{"formula": "BaLaNO3Si", "sg": "Pnma", "case": "(001) facet", "xc": "r2SCAN", "adsorption energy of whole H2 in r2SCAN [eV]": -0.15}
{"formula": "CaNb2O6", "sg": "P21/c", "case": "(101) surface", "xc": "r2SCAN", "adsorption energy of whole H2 in r2SCAN [eV]": -0.15}